First-principles data

Within r²SCAN+U+rVV10, Rb<sub>3</sub>CaMn<sub>2</sub>Br<sub>9</sub> (P-3m1, #164) is found to have a cell volume V of 478.9 Å³ and a number of formula units Z of 1. Within GGA-PBEsol, Ta3NiSi4 (Pm) is found to have a cell volume of 115.1 Å³ and a number of atoms in the cell of 8. TiNiSi-type MnCoSi was studied in PET-OMat-S (machine-learned potential), where its conventional cell volume equals 143.3 Å³ and its number of formula units Z equals 4. Within optB88-vdW, ilmenite-type ZnGeO3 (R-3) is found to have a cell volume (hexagonal axes, 30 atoms) of 310.6 Å³. Within r²SCAN, Cs<sub>3</sub>Au<sub>3</sub>Bi<sub>2</sub> (C2/c, #15) is found to have a volume of the unit cell (32 atoms) of 1336 Å³. HgIn2S4 (Fd-3m) was studied in GGA-PBE, where its unit cell volume equals 1350 Å³ and its number of formula units Z equals 8. Within r²SCAN, Mo2ZnN (P-6m2) is found to have a cell volume V (Z = 1) of 50.48 Å³. Ga6NP5 (C222) was studied in GFN1-xTB (tight binding), where its unit cell volume equals 500.0 Å³ and its number of atoms in the cell equals 24. Within r²SCAN, PdGeAs<sub>4</sub> (P2<sub>1</sub>/c, #14) is found to have a cell volume V of 232.6 Å³, a number of formula units Z of 2 and a volume per atom of 19.38 Å³. H3SBr (R3m) was studied in PBEsol+D4, where its volume of the conventional unit cell (hexagonal axes, 15 atoms) equals 213.8 Å³. In<sub>3</sub>BN<sub>3</sub>P (P3m1, #156) was studied in HISS, where its volume of the unit cell (8 atoms) equals 115.2 Å³. Within HSE, TiNb<sub>3</sub>B<sub>4</sub> (Cm, #8) is found to have a volume of the conventional unit cell of 176.8 Å³ and a number of atoms in the cell of 16. KHgNO3Cl2 (P63/mmc) was studied in r²SCAN, where its conventional cell volume equals 318.5 Å³ and its number of atoms in the cell equals 16. Within GGA-PBEsol, HfCo2Sn (P4/mmm) is found to have a cell volume of 59.60 Å³ and a number of formula units Z of 1. InGa<sub>2</sub>Al<sub>3</sub>As<sub>6</sub> (P3m1, #156) was studied in PET-OMat-S (machine-learned potential), where its unit-cell volume equals 295.0 Å³ and its number of formula units Z equals 1. Within r²SCAN, Mg<sub>4</sub>Zr<sub>3</sub>N<sub>7</sub> (R3, #146) is found to have a unit cell volume (hexagonal axes) of 476.3 Å³, a number of formula units Z of 3 and a volume per atom of 11.34 Å³.